## GaV3O8 (Cm)
Boltzmann equation in the hybrid HSE06 results
remark: without scattering by spins
ratio of the lattice thermal conductivity in HSE06 at 300 K in the best direction to that in the worst: 1.86
lattice thermal conductivity in HSE06 at 300 K in the worst direction: 3.80 W/(m K)
mean lattice thermal conductivity at 300 K by the Boltzmann equation in HSE06: 4.96 W/(m K)